Calculated properties

Calculations on GaAlAsP (space group I212121) with GFN1-xTB (tight binding) yield a volume of the unit cell of 355.2 Å³ and a number of formula units Z of 4.

Calculations on monoclinic aluminum tantalum oxide (AlTaO$_4$) (space group C2/c) with MACE-MPA-0 (machine-learned potential) (remark: doubtful) yield a volume of the conventional unit cell of 238.7 Å³, a number of atoms in the cell of 24 and a volume per atom of 9.946 Å³.